Simulation summary

Compound	Symmetry	System	Method	E<sub>vac</sub> − E<sub>VBM</sub> [eV]
K2S2O8	P-1	(100) surface, ending in K over O, from the bulk band edges	r2SCAN	6.96